Simulation summary

Crystal  Symmetry  Method  Remark  Magnetic moment per atom [μ_B/atom]
tetragonal calcium yttrium silicide (CaYSi₄)  I-4m2  r2SCAN  -  0.00
cubic Tm-Ag-In compound Tm₄Ag₉In₃  Pm-3m  PBE  4f moments left out  0.00